{"formula": "Ag4AuF5", "sg": "Immm", "xc": "r²SCAN", "4d-projected local density of states at the Fermi level per eV per silver atom": 0.11, "5d-projected local density of states at the Fermi level per eV per gold atom": 0.082, "2p-projected local density of states at the Fermi level per eV per fluorine atom": 0.056}
{"formula": "tetragonal InMgSc6", "sg": "P4/mmm, #123", "xc": "r²SCAN", "3d-projected local density of states at the Fermi level per eV per scandium atom": 0.99, "5s-projected local density of states at the Fermi level per eV per indium atom": 0.010, "5p-projected local density of states at the Fermi level per eV per indium atom": 0.15}
{"formula": "orthorhombic Fe2Y5Se2", "sg": "Cmcm, #63", "xc": "r²SCAN", "4d-projected local density of states at the Fermi level per eV per yttrium atom": 0.60, "3d-projected local density of states at the Fermi level per eV per iron atom": 0.66, "4p-projected local density of states at the Fermi level per eV per selenium atom": 0.060}
{"formula": "cubic Sr4As", "sg": "Pm-3m, #221", "xc": "r2SCAN+rVV10", "4d-projected local density of states at the Fermi level per eV per strontium atom": 0.50, "4s-projected local density of states at the Fermi level per eV per arsenic atom": 0.004, "4p-projected local density of states at the Fermi level per eV per arsenic atom": 0.15}